Compound & Space group & Method & Remark & Result \\
\hline
(N2H4)(Se6Br4) & P-1 & r2SCAN+D4 & - & unit-cell volume 352.8 Å³; number of atoms in the cell 16; volume per atom 22.05 Å³ \\
In2PBi & I-42d & DFT (LDA) & - & unit-cell volume 481.5 Å³; number of formula units Z 4 \\
Al2Ni2ScSi & P3m1 & DFT-r2SCAN & - & unit-cell volume (Z = 1) 86.64 Å³ \\
Ni2NbB2C & I4/mmm & DFT-PBE & - & unit-cell volume 118.0 Å³; number of formula units Z 2; volume per atom 9.830 Å³ \\
Zn10Fe3 & Fmm2 & DFT-r2SCAN & - & unit-cell volume 1411 Å³; number of atoms in the cell 104; volume per atom 13.57 Å³ \\
Ta2MgBa3O9 & P-3m1 & BEEF-vdW & - & unit-cell volume 212.1 Å³; number of atoms in the cell 15; volume per atom 14.14 Å³ \\
cubic LaAlO3 & Pm-3m & DFT-PBEsol & - & unit-cell volume 53.82 Å³; number of formula units Z 1 \\
SnGeSi4N8 & Pm & GFN1-xTB (tight binding) & - & unit-cell volume 164.1 Å³; number of atoms in the cell 14 \\
NiCu2Ti5 & I4/mmm & DFT-PBEsol & - & unit-cell volume (Z = 2) 226.9 Å³; volume per atom 14.18 Å³ \\
BaRbOF & P4/mmm & r2SCAN+rVV10 & - & unit-cell volume (4 atoms) 84.68 Å³ \\
AlLiGe & F-43m & PET-OMAD-S (machine-learned potential) & - & unit-cell volume 211.3 Å³; number of atoms in the cell 12 \\
BeCu2GeTe4 & I-42m & r2SCAN+rVV10 & - & unit-cell volume (16 atoms) 405.0 Å³ \\
Ag3BrCl4 & Cc & r2SCAN+rVV10 & - & unit-cell volume 779.5 Å³; number of atoms in the cell 32 \\
PdNiTi2 & Cmmm & DFT-HSE06 & - & unit-cell volume (Z = 2) 113.9 Å³ \\
KNaO & P4/nmm & MACE-MPA-0 (machine-learned potential) & - & unit-cell volume 103.1 Å³; number of atoms in the cell 6 \\
cubic Laves phase Rh2Y & - & CHGNet 0.3.0 (machine-learned potential) & - & unit-cell volume (24 atoms) 434.3 Å³ \\
Rb2GeS3 & C2/m & DFT-r2SCAN & - & unit-cell volume (Z = 4) 745.0 Å³; volume per atom 31.04 Å³ \\
LuLaO3 & P3m1 & rSCAN & - & unit-cell volume (5 atoms) 71.80 Å³; volume per atom 14.36 Å³ \\
Sn7Rh4 & I4mm & DFT-r2SCAN & - & unit-cell volume (22 atoms) 447.5 Å³ \\
Sr2RuCuO6 & R3 & SevenNet-l3i5 (machine-learned potential) & doubtful & unit-cell volume (hexagonal axes, 30 atoms) 373.4 Å³ \\
LaHf2Zn3In6 & C2/m & SOGGA & - & unit-cell volume (Z = 2) 492.9 Å³ \\
Cs2KSbS4 & I-42m & r2SCAN+rVV10 & - & unit-cell volume (Z = 2) 536.6 Å³; volume per atom 33.54 Å³ \\
HgHf2Se & P-6m2 & DFT-r2SCAN & - & unit-cell volume 82.92 Å³; number of formula units Z 1 \\
OsNbGe & F-43m & DFT-r2SCAN & - & unit-cell volume 216.4 Å³; number of atoms in the cell 12 \\